Simulation summary

## Al21Pd8 (space group I41/a)
r2SCAN results
net moment: 0.00 μB/atom

## ZnErCsSe3 (space group Cmcm)
r2SCAN+rVV10 results
shear modulus: 20.3 GPa
Young's modulus: 49.8 GPa
Poisson ratio: 0.23
density: 5.73 g/cm³
hydrostatic bulk modulus: 28.8 GPa
universal anisotropy index: 1.0
lab value: density = 5.66 g/cm³ (orthorhombic, 153 K, calculated from lattice parameters)

## GdLiSi2N4 (space group I-4)
r2SCAN+U, at the ground state's structure results
estimated depth of Ce³⁺'s 5d level below the conduction band: 0.73 eV

## VNbLu2O8 (space group C2)
vdW-DF-cx results
computed smallest direct gap: 2.649 eV